[r²SCAN with HSE06 band edges] Lu on 6H-SiC(0001) (remark: this method failed its lab check): n-type Schottky barrier height = 0.65 eV, p-type Schottky barrier height = 2.25 eV
[r²SCAN+rVV10 with HSE06 band edges] P6_3/mmc Ho(0001)/P6_3/mmc WS2(0001) stack (remark: this method failed a lab check: a barrier's change between two metals on one substrate; 4f levels left out): n-type Schottky barrier height = 0.55 eV, p-type Schottky barrier height = 0.95 eV
[r²SCAN+rVV10 with HSE06 band edges] P6_422 TaSi2(10-10)/I4/mmm Rb2CaH4(001) stack (remark: this method failed a lab check: a barrier's change between two metals on one substrate): n-type Schottky barrier height = 0.707 eV, p-type Schottky barrier height = 3.72 eV
[r²SCAN+rVV10 with HSE06 band edges] I41md NbAs(101) on P63cm YInO3(11-20) (remark: this method failed a lab check: a barrier's change between two metals on one substrate): n-type Schottky barrier height = 0.252 eV, p-type Schottky barrier height = 3.32 eV
[r²SCAN+rVV10 with HSE06 band edges] P4_2/mnm IrO2(110)/P2_1/c La2SiO5(010) stack (remark: this method failed a lab check: a barrier's change between two metals on one substrate): n-type Schottky barrier height = 3.91 eV, p-type Schottky barrier height = 2.33 eV
[r²SCAN+rVV10 with HSE06 band edges] Pm-3m TiRu(111)/P6_3/mmc LaSeF(0001) stack (remark: this method failed a lab check: a barrier's change between two metals on one substrate): n-type Schottky barrier height = 0.16 eV, p-type Schottky barrier height = 2.28 eV
[r²SCAN+rVV10 with HSE06 band edges] P6_3/mmc Hf(0001)/F-43m BAs(111)A stack, lattice match 3 (remark: this method failed a lab check: a barrier's change between two metals on one substrate): n-type Schottky barrier height = 0.856 eV, p-type Schottky barrier height = 0.899 eV
[r²SCAN with HSE06 band edges] Si(001)–Ta2Si interface, with Sn segregation (remark: this method failed its lab check): n-type Schottky barrier height = 0.35 eV, p-type Schottky barrier height = 0.77 eV
[r²SCAN with HSE06 band edges] Ti on CdS(10-10) (remark: this method failed a lab check: a barrier's change between two contacts on one III–V crystal; this method failed a lab check: a barrier's change between two nitrides or other such compounds on Si or Ge): n-type Schottky barrier height = 0.08 eV, p-type Schottky barrier height = 2.08 eV; vs experimental value: Ti on CdS: Schottky barrier for electrons = 0.84 eV (300 K, n-type, highest reported value)
[r²SCAN with HSE06 band edges] Ge(001)–NbS interface (remark: this method failed its lab check): n-type Schottky barrier height = 0.31 eV, p-type Schottky barrier height = 0.34 eV
[r2SCAN meta-GGA] TiGe2(010) film on Ge(001) substrate, Pt on the Ti site at the interface, 2D concentration of 1.24×10¹⁴ atoms per cm² (remark: another sort of site lies lower; the Fermi level reaches a band edge; an idealized interface; this method failed its lab check): barrier height for electrons (ΦB,n) = 0.34 eV, Schottky barrier height for holes = 0.01 eV
[r²SCAN with HSE06 band edges] NbRh on diamond(111) (remark: this method failed its lab check): n-type Schottky barrier height = 4.23 eV, p-type Schottky barrier height = 1.07 eV
[r²SCAN with HSE06 band edges] N-terminated diamond(111)–Li interface (remark: this method failed its lab check): n-type Schottky barrier height = 0.56 eV, p-type Schottky barrier height = 4.74 eV
[r²SCAN+rVV10 with HSE06 band edges] P6/mmm NbAu2(10-10)/P-1 HfZrO4(110) [baddeleyite (110)] stack (remark: this method failed a lab check: a barrier's change between two metals on one substrate): n-type Schottky barrier height = 1.27 eV, p-type Schottky barrier height = 4.10 eV
[r²SCAN+rVV10 with HSE06 band edges] Pm-3m CuAu3(111) on P-3m1 SrMg2Sb2(0001) (remark: this method failed a lab check: a barrier's change between two metals on one substrate): n-type Schottky barrier height = 0.77 eV, p-type Schottky barrier height = 0.52 eV
[r²SCAN with HSE06 band edges] 4H-SiC(0001)–Ta5Si3 interface (remark: this method failed its lab check): n-type Schottky barrier height = 1.24 eV, p-type Schottky barrier height = 1.89 eV
[r²SCAN with HSE06 band edges] β-Ga2O3(001)–Ag3Sb interface (remark: this method failed its lab check): n-type Schottky barrier height = 1.03 eV, p-type Schottky barrier height = 3.16 eV
[r²SCAN with hybrid band edges] a-Sc0.7Hf0.3O1.65 on GaN (remark: a learned potential made the glass; this method failed a lab check: barrier for electrons): conduction band lineup (Sc0.7Hf0.3O1.65 measured from GaN) = 1.617 eV
[r²SCAN+rVV10 with HSE06 band edges] P-3m1 HfTe2(0001)/P-3m1 CaZn2P2(0001) stack (remark: this method failed a lab check: a barrier's change between two metals on one substrate): n-type Schottky barrier height = 1.47 eV, p-type Schottky barrier height = 0.0237 eV
[r²SCAN with HSE06 band edges] Ge(110)–ZrGa interface (remark: this method failed its lab check): n-type Schottky barrier height = 0.59 eV, p-type Schottky barrier height = 0.07 eV
[r²SCAN+rVV10 with HSE06 band edges] Fm-3m Ir2P(111)/P6_3mc InN(10-10) stack (remark: this method failed a lab check: a barrier's change between two metals on one substrate): n-type Schottky barrier height = -0.51 eV, p-type Schottky barrier height = 1.20 eV
[r²SCAN with HSE06 band edges] H-terminated diamond(110)–Er5Ga3 interface (remark: this method failed its lab check; 4f levels left out): n-type Schottky barrier height = 3.96 eV, p-type Schottky barrier height = 1.34 eV
[r²SCAN+rVV10 with HSE06 band edges] R-3c Ti2O3(0001)/P2_1/c As2Se3(010) stack (remark: this method failed a lab check: a barrier's change between two metals on one substrate): n-type Schottky barrier height = 0.68 eV, p-type Schottky barrier height = 1.29 eV
[r²SCAN with hybrid band edges] amorphous Y0.6Ti0.4O1.7 on GaN (remark: a learned potential made the glass; this method failed a lab check: barrier for electrons): conduction band lineup (Y0.6Ti0.4O1.7 measured from GaN) = 1.219 eV